DFT results

We ran PBEsol on AsHgSb (P3m1) (ε_biax = +1% in the (0001) plane) (remark: doubtful) and found that its energy difference ΔE with respect to the unstrained lattice is 1.077 meV atom⁻¹.
When ordered InAs0.2Sb0.8 (R3m) (+4.5% biaxial (0001) strain at constant perpendicular cell length) is calculated with PET-MAD-S 1.6 (machine-learned potential), the energy difference ΔE with respect to the unstrained lattice is 42.09 meV atom⁻¹ and the average in-plane stress (tensile positive) is 4.065 GPa.
When BaS (P6_3/mmc) (+4.5% [0001]/[11-20] shear strain) is calculated with PET-OMat-S (machine-learned potential), the energy difference ΔE with respect to the unstrained lattice is 4.543 meV atom⁻¹ and the shear stress is 0.984 GPa.
When Al5Ga3N7P (P3m1) (+0.75% [1-100]/[0001] shear strain) is calculated with SevenNet-0 (machine-learned potential), the energy difference ΔE with respect to the unstrained lattice is 0.131 meV atom⁻¹ and the shear stress is 0.467 GPa.
We ran r²SCAN on Ge3Sc5 (P6_3/mcm) (+3% biaxial (0001) strain at constant perpendicular cell length) (remark: doubtful) and found that its energy difference ΔE with respect to the unstrained lattice is 27.50 meV atom⁻¹.
We ran MACE-MPA-0 (machine-learned potential) on Mo3Nb4Pt (Pmmm) (+4.5% biaxial (001) strain at constant perpendicular cell length) and found that its energy difference ΔE with respect to the unstrained lattice is 99.19 meV atom⁻¹ and its average in-plane stress (tensile positive) is 18.90 GPa.
When Sn2CGe (P63mc) (-3.6% biaxial strain in the (10-10) plane) is calculated with PET-OMat-S (machine-learned potential), the energy difference ΔE with respect to the unstrained lattice is 22.34 meV atom⁻¹ and the average in-plane stress (tensile positive) is -4.446 GPa.
We ran r²SCAN-L on C2Ge2TaTi3 (Pmm2) (+1.6% strain applied along the [001] axis) and found that its energy difference ΔE with respect to the unstrained lattice is 2.519 meV atom⁻¹ and its σ (uniaxial, tension positive) is 3.903 GPa.
We ran LDA on S2Sn (R-3m) (+1.2% strain applied along the [1-100] axis) and found that its energy difference ΔE with respect to the unstrained lattice is 1.139 meV atom⁻¹ and its σ (uniaxial, tension positive) is 1.355 GPa.
When O2Sc (C2/m) (-1.5% strain applied along the [100] axis) is calculated with BLYP, the energy difference ΔE with respect to the unstrained lattice is 1.602 meV atom⁻¹ and the σ (uniaxial, tension positive) is -3.046 GPa.
When GeS2 (I-42d) (-2.4% strain applied along the [110] axis) is calculated with PBEsol, the energy difference ΔE with respect to the unstrained lattice is 0.728 meV atom⁻¹ and the σ (uniaxial, tension positive) is -0.410 GPa.
We ran HSE06 on FeMgSc2 (P4/mmm) (ε_biax = +1% in the (001) plane) and found that its energy difference ΔE with respect to the unstrained lattice is 1.732 meV atom⁻¹ and its average in-plane stress (tensile positive) is 1.554 GPa.
When CSY2 (R3m) (ε_biax = -0.75% in the (11-20) plane) is calculated with MS1, the energy difference ΔE with respect to the unstrained lattice is 1.713 meV atom⁻¹ and the average in-plane stress (tensile positive) is -1.802 GPa.
We ran MACE-MPA-0 (machine-learned potential) on Ga2Al3P3As2 (R3m) (+1% biaxial strain in the (0001) plane) and found that its energy difference ΔE with respect to the unstrained lattice is 2.404 meV atom⁻¹ and its average in-plane stress (tensile positive) is 1.741 GPa.
When MoSi2-type AlAu2 (ε_biax = +3% in the (110) plane) is calculated with PET-OMAD-S (machine-learned potential), the energy difference ΔE with respect to the unstrained lattice is 10.70 meV atom⁻¹ and the average in-plane stress (tensile positive) is 3.376 GPa.